First-principles data

| formula | symmetry | system | method | remark | net magnetic moment μ [Bohr magnetons per atom] |
|---|---|---|---|---|---|
| orthorhombic CrTmB4 | Pbam | - | r²SCAN | 4f moments left out | 0.0 |
| CeThSb2 | R-3m | - | r²SCAN | the magnetic order is undecided | 0.0 |
| fluorite-type copper dialuminide | - | - | r²SCAN | - | 0.0 |
| rhombohedral Sn2AsSe | R-3m | - | GGA-PBEsol | - | 0.0 |
| trigonal WIr2O6 | P-31m | - | r²SCAN+U | - | 0.0 |
| trigonal Al4Ba3O9 | P-31c | - | GGA-PBEsol | - | 0.0 |
| MgCo6Ga5 | Immm | - | r²SCAN | - | 0.0 |
| monoclinic NiTa2Se7 | C2/m | - | r²SCAN+rVV10 | - | 0.0 |
| orthorhombic Fe2Zr3Si3 | Cmcm | - | r²SCAN | the magnetic order is undecided | 0.0 |
| triclinic Fe2YLaC4 | P1 | 2/2 SL | GGA-PBEsol | doubtful | 0.1 |
| YTa3O9 | P21/m | - | r²SCAN | - | 0.0 |
| LiTlPuCl5 | C2/c | - | r²SCAN+U | - | 0.6 |
| CeMg12 | I4/mmm | - | r²SCAN | - | 0.0 |
| orthorhombic Cr2Nb2RuN5 | Imm2 | - | TASK | - | 0.5 |
| trigonal Co2BiO6 | P-31m | - | r²SCAN | the magnetic order is undecided | 0.2 |
| orthorhombic AlPdTi2 | Cmmm | - | r²SCAN | - | 0.0 |